Simulation summary

We ran DFT-r2SCAN on the (100) surface of InO (I4/mmm) (ending in InO over InO) and found that its direction-averaged surface stress (tensile positive) is 1.2 N/m.
When the (001) surface of Nb4B3C2 (Cmcm) (ending in Nb4B3C2 over Nb4B3C2) is calculated with DFT-r2SCAN, the direction-averaged surface stress (tensile positive) is 2.1 N/m.
When the (111) surface of VIr3 (Pm-3m) (ending in VIr3 over VIr3) is calculated with DFT-r2SCAN, the direction-averaged surface stress (tensile positive) is 3.1 N/m.
When Ti3Te4 (20-1) (C2/m) (Te termination above Te and Ti) is calculated with r²SCAN+rVV10, the direction-averaged surface stress (tensile positive) is 0.9 N/m.
We ran DFT-r2SCAN on the (110) surface of NpPt (Cmcm) (ending in Np over Pt) and found that its direction-averaged surface stress (tensile positive) is 1.4 N/m.
We ran DFT-r2SCAN on Y9In3N2 (10-10) (P-3m1) (half a layer of YIn termination above 2 Y) and found that its direction-averaged surface stress (tensile positive) is 1.0 N/m.
We ran DFT-r2SCAN on the (100) surface of TiGe2O6 (C2/c) (ending in half a plane of O over Ge, half a plane of O and O) and found that its direction-averaged surface stress (tensile positive) is -0.7 N/m.
We ran DFT-r2SCAN on the (001) surface of PdGa5 (I4/mcm) (ending in half a plane of Ga over 2 Ga) and found that its direction-averaged surface stress (tensile positive) is 1.1 N/m.